{"compound": "BaO2", "space_group": "C2/c", "system": "Ba vacancy", "method": "HSE", "remark": "further charges may be stable", "(-/2-) double acceptor level above the valence band [eV]": 0.85, "(-/2-) double acceptor level below the conduction band [eV]": 4.14}
{"compound": "YScO2Se", "space_group": "P21/m, monoclinic", "system": "Sc monovacancy", "method": "r2SCAN with HSE06 band edges", "(2-/3-) triple acceptor level above the valence band [eV]": 0.85, "(2-/3-) triple acceptor level below the conduction band [eV]": 2.40}